Simulation summary

CuMgP2O7 (C2) was studied in r2SCAN, where its gap slope with pressure equals -7.1 meV/GPa, its calculated gap slope with log volume equals 0.81 eV, its calculated least direct gap slope with log volume equals 0.81 eV, its log moment slope with log volume equals 0.02 and its hydrostatic bulk modulus equals 114 GPa. Within r2SCAN, Tb3OsO7 (Cmcm) (remark: 4f levels left out; 4f moments left out) is found to have a gap slope with pressure of -12.9 meV/GPa, a calculated gap slope with log volume of 1.97 eV, a calculated least direct gap slope with log volume of 1.78 eV, a log moment slope with log volume of -0.12 and a hydrostatic bulk modulus of 153 GPa. Within r2SCAN+U, FeNbO4 (C2/m) is found to have a gap slope with pressure of -3.0 meV/GPa, a calculated gap slope with log volume of 0.53 eV, a calculated least direct gap slope with log volume of -0.11 eV, a log moment slope with log volume of 0.09 and a hydrostatic bulk modulus of 177 GPa. Within r2SCAN, HgZn3S4 (Pmn2_1) is found to have a gap slope with pressure of 42.9 meV/GPa, a calculated gap slope with log volume of -3.12 eV, a calculated least direct gap slope with log volume of -3.12 eV and a hydrostatic bulk modulus of 72.7 GPa.